Simulation summary

Crystal & Functional & Unit cell volume [Å³] & Number of atoms in the cell \\
\hline
α-OsP4 & DFT-PBEsol & 153.1 & 10 \\